Calculated properties

Compound & Space group & Theory & Result & measured \\
\hline
Au$_{4}$Zn & I4/m & PBE & ρ 16.33 g/cm^3; cohesive energy 2.75 eV per atom; Fermi-level density of states 0.30 per eV per atom & - \\
CdF$_{2}$ & P4$_{2}$/mnm & r2SCAN & ρ 5.46 g/cm^3; cohesive energy 3.39 eV per atom & CdF2 (Fm-3m): density = 6.33 g/cm³ (298 K), cohesive energy = 229.8 kcal/mol \\
CoP2 & P21/c & r2SCAN & ρ 5.17 g/cm^3; energy relative to competing phases -10 meV per atom; cohesive energy 4.35 eV per atom & density = 5.08 g/cm³ (monoclinic, 300 K) \\
HfNi$_{3}$Be$_{2}$ & P6/mmm & r2SCAN & ρ 9.20 g/cm^3; energy relative to competing phases 15 meV per atom; cohesive energy 5.11 eV per atom; Fermi-level density of states 0.40 per eV per atom & - \\
Hf$_{5}$FeTe$_{2}$ & I4/mcm & r2SCAN+rVV10 & ρ 12.36 g/cm^3; energy relative to competing phases 67 meV per atom; cohesive energy 5.85 eV per atom; Fermi-level density of states 0.50 per eV per atom & - \\
GdCu$_{3}$ & Cmcm & PBE & ρ 8.64 g/cm^3; energy relative to competing phases 15 meV per atom; cohesive energy 3.77 eV per atom; Fermi-level density of states 0.53 per eV per atom & - \\
Sr5(PO4)3Cl & P63/m & r2SCAN+rVV10 & ρ 4.19 g/cm^3; energy relative to competing phases -13 meV per atom; cohesive energy 5.88 eV per atom & - \\
V3Pt & Pm-3m & PBE & ρ 10.28 g/cm^3; energy relative to competing phases 193 meV per atom; cohesive energy 5.66 eV per atom; Fermi-level density of states 1.70 per eV per atom & - \\
Ti$_{2}$NbN$_{3}$ & P$\bar{3}$m1 & r2SCAN & ρ 6.45 g/cm^3; energy relative to competing phases 70 meV per atom; cohesive energy 6.70 eV per atom; Fermi-level density of states 0.45 per eV per atom & - \\
LiGaSiO$_{4}$ & Fdd2 & r2SCAN & ρ 3.08 g/cm^3; cohesive energy 5.46 eV per atom & - \\
RbBiO$_{3}$ & R$\bar{3}$ & PBE & ρ 5.91 g/cm^3; energy relative to competing phases -47 meV per atom; cohesive energy 3.68 eV per atom & - \\
SrPd$_{2}$Si$_{2}$ & I4/mmm & r2SCAN & ρ 6.40 g/cm^3; energy relative to competing phases -12 meV per atom; cohesive energy 4.63 eV per atom; Fermi-level density of states 0.54 per eV per atom & - \\